formula & space group & method & remark & result & measured \\
\hline
Ba$_2$BiAlS$_5$ & No. 36 & r2SCAN+rVV10 & - & energy above hull (E$_{hull}$) 33 meV atom⁻¹; cohesive energy of the solid 4.55 eV/atom; ρ$_{calc}$ 4.67 g cm⁻³; E$_{form}$ (SOC) -1.611 eV/atom & - \\
C$_{10}$H$_{10}$CuN$_6$O$_6$ & No. 2 & r2SCAN+rVV10 & - & energy above hull (E$_{hull}$) 442 meV atom⁻¹; cohesive energy of the solid 4.71 eV/atom; ρ$_{calc}$ 1.80 g cm⁻³ & - \\
BaCuP & No. 187 & r2SCAN meta-GGA & - & energy above hull (E$_{hull}$) 0.0 meV atom⁻¹; cohesive energy of the solid 3.99 eV/atom; ρ$_{calc}$ 5.53 g cm⁻³ & - \\
Pb$_2$InUS$_6$ & No. 146 & r2SCAN+rVV10 & - & energy above hull (E$_{hull}$) 62 meV atom⁻¹; cohesive energy of the solid 4.29 eV/atom; ρ$_{calc}$ 6.27 g cm⁻³; E$_{form}$ (SOC) -0.918 eV/atom & - \\
Tutton salt Rb$_2$Cu(SO$_4$)$_2$·6H$_2$O & - & r2SCAN meta-GGA & - & energy above hull (E$_{hull}$) 0.0 meV atom⁻¹; cohesive energy of the solid 3.87 eV/atom; ρ$_{calc}$ 2.61 g cm⁻³ & density = 2.57 g/cm³ \\
Sr$_3$CaBi$_2$O$_9$ & No. 2 & r2SCAN meta-GGA & - & energy above hull (E$_{hull}$) 0.0 meV atom⁻¹; cohesive energy of the solid 4.74 eV/atom; ρ$_{calc}$ 6.44 g cm⁻³; E$_{form}$ (SOC) -2.177 eV/atom & - \\
HgGe(PO$_4$)$_2$ & No. 12 & r2SCAN meta-GGA & - & energy above hull (E$_{hull}$) 0.0 meV atom⁻¹; cohesive energy of the solid 4.75 eV/atom; ρ$_{calc}$ 5.11 g cm⁻³; E$_{form}$ (SOC) -1.930 eV/atom & - \\
Ca$_3$Pm$_2$UN$_6$ & No. 12 & r2SCAN meta-GGA & 4f levels left out & energy above hull (E$_{hull}$) 1 meV atom⁻¹; ρ$_{calc}$ 6.52 g cm⁻³ & - \\
NaTlRuF$_6$ & No. 149 & r2SCAN meta-GGA & - & energy above hull (E$_{hull}$) 28 meV atom⁻¹; cohesive energy of the solid 3.91 eV/atom; ρ$_{calc}$ 4.54 g cm⁻³; E$_{form}$ (SOC) -2.248 eV/atom & - \\
Li2Tl2NiF6 & R-3m & r2SCAN+U & - & energy above hull (E$_{hull}$) 75 meV atom⁻¹; ρ$_{calc}$ 6.26 g cm⁻³; E$_{form}$ (SOC) -2.388 eV/atom & - \\
Li$_4$CaCu$_3$F$_{12}$ & No. 204 & r2SCAN meta-GGA & - & energy above hull (E$_{hull}$) 8 meV atom⁻¹; cohesive energy of the solid 4.26 eV/atom; ρ$_{calc}$ 4.11 g cm⁻³ & - \\
SrCaZnF$_6$ & No. 163 & r2SCAN meta-GGA & - & energy above hull (E$_{hull}$) 72 meV atom⁻¹; cohesive energy of the solid 4.80 eV/atom; ρ$_{calc}$ 3.66 g cm⁻³ & - \\
Tl2ZnFeF6 & Immm & r2SCAN+U & - & energy above hull (E$_{hull}$) 0.0 meV atom⁻¹; ρ$_{calc}$ 7.47 g cm⁻³; E$_{form}$ (SOC) -2.298 eV/atom & - \\
FrGaSeS & No. 2 & r2SCAN+rVV10 & - & energy above hull (E$_{hull}$) 0.0 meV atom⁻¹; ρ$_{calc}$ 5.11 g cm⁻³; E$_{form}$ (SOC) -1.180 eV/atom & - \\
ordered Cs$_{0.5}$K$_{0.5}$LiTe & No. 99 & r2SCAN+rVV10 & - & energy above hull (E$_{hull}$) 18 meV atom⁻¹; cohesive energy of the solid 2.91 eV/atom; ρ$_{calc}$ 3.74 g cm⁻³; E$_{form}$ (SOC) -1.242 eV/atom & - \\
BaPt2Se3 & P41212 & r2SCAN+rVV10 & - & energy above hull (E$_{hull}$) 38 meV atom⁻¹; cohesive energy of the solid 4.78 eV/atom; ρ$_{calc}$ 7.91 g cm⁻³; E$_{form}$ (SOC) -0.991 eV/atom & - \\
Cs2Pu(PO4)2 & P-3m1 & r2SCAN meta-GGA & - & energy above hull (E$_{hull}$) 0.0 meV atom⁻¹; cohesive energy of the solid 5.36 eV/atom; ρ$_{calc}$ 4.40 g cm⁻³; E$_{form}$ (SOC) -2.747 eV/atom & - \\
CoAsO4 & Imma & r2SCAN+U & - & energy above hull (E$_{hull}$) 86 meV atom⁻¹; ρ$_{calc}$ 5.26 g cm⁻³ & - \\
gamma-CuBr & F-43m & r2SCAN meta-GGA & - & energy above hull (E$_{hull}$) 48 meV atom⁻¹; cohesive energy of the solid 2.94 eV/atom; ρ$_{calc}$ 5.27 g cm⁻³ & cohesive energy = 133 kcal/mol, or 2.88 eV per atom, density = 5.1 g/cm³ \\
Er$_6$NiI$_{10}$ & No. 2 & r2SCAN+rVV10 & 4f levels left out & energy above hull (E$_{hull}$) 0.0 meV atom⁻¹; ρ$_{calc}$ 6.48 g cm⁻³; E$_{form}$ (SOC) -1.367 eV/atom & - \\
InGaSe3 & Cmc21 & r2SCAN+rVV10 & - & energy above hull (E$_{hull}$) 0.0 meV atom⁻¹; cohesive energy of the solid 3.45 eV/atom; ρ$_{calc}$ 5.46 g cm⁻³ & - \\
Rb$_4$EuI$_6$ & No. 167 & r2SCAN+rVV10 & - & energy above hull (E$_{hull}$) 0.0 meV atom⁻¹; cohesive energy of the solid 3.07 eV/atom; ρ$_{calc}$ 4.14 g cm⁻³; E$_{form}$ (SOC) -1.745 eV/atom & - \\
LiPuBr$_4$ & No. 10 & r2SCAN+rVV10 & - & energy above hull (E$_{hull}$) 51 meV atom⁻¹; cohesive energy of the solid 3.69 eV/atom; ρ$_{calc}$ 5.20 g cm⁻³; E$_{form}$ (SOC) -1.798 eV/atom & - \\
Na2MnZr2Te6 & C2/m & r2SCAN+rVV10 & - & energy above hull (E$_{hull}$) 26 meV atom⁻¹; cohesive energy of the solid 3.95 eV/atom; ρ$_{calc}$ 5.25 g cm⁻³; E$_{form}$ (SOC) -0.973 eV/atom & - \\
ZnMn$_2$(PO$_4$)$_2$·H$_2$O & No. 14 & r2SCAN+U & - & energy above hull (E$_{hull}$) 0.0 meV atom⁻¹; ρ$_{calc}$ 3.67 g cm⁻³ & - \\
CsFeZrSe$_3$ & No. 11 & r2SCAN+rVV10 & - & energy above hull (E$_{hull}$) 15 meV atom⁻¹; cohesive energy of the solid 4.58 eV/atom; ρ$_{calc}$ 5.22 g cm⁻³ & - \\
C$_{23}$H$_{22}$BrN$_3$O$_3$ & No. 1 & r2SCAN+rVV10 & - & energy above hull (E$_{hull}$) 233 meV atom⁻¹; cohesive energy of the solid 4.98 eV/atom; ρ$_{calc}$ 1.58 g cm⁻³ & - \\
Ce$_2$PuS$_6$ & No. 71 & r2SCAN meta-GGA & - & energy above hull (E$_{hull}$) 41 meV atom⁻¹; cohesive energy of the solid 5.17 eV/atom; ρ$_{calc}$ 5.69 g cm⁻³; E$_{form}$ (SOC) -1.955 eV/atom & - \\
KRhO3 & R-3 & r2SCAN meta-GGA & - & energy above hull (E$_{hull}$) 44 meV atom⁻¹; cohesive energy of the solid 4.06 eV/atom; ρ$_{calc}$ 4.37 g cm⁻³ & - \\
C$_{10}$H$_{10}$B$_2$N$_4$ & No. 11 & r2SCAN+rVV10 & - & energy above hull (E$_{hull}$) 495 meV atom⁻¹; cohesive energy of the solid 4.97 eV/atom; ρ$_{calc}$ 1.34 g cm⁻³ & - \\
RbNa$_2$AcBr$_6$ & No. 146 & r2SCAN+rVV10 & - & energy above hull (E$_{hull}$) 74 meV atom⁻¹; cohesive energy of the solid 3.60 eV/atom; ρ$_{calc}$ 4.00 g cm⁻³; E$_{form}$ (SOC) -2.011 eV/atom & - \\
MgBeSn$_2$P$_4$ & No. 82 & r2SCAN meta-GGA & - & energy above hull (E$_{hull}$) 30 meV atom⁻¹; cohesive energy of the solid 3.52 eV/atom; ρ$_{calc}$ 3.67 g cm⁻³; E$_{form}$ (SOC) -0.326 eV/atom & - \\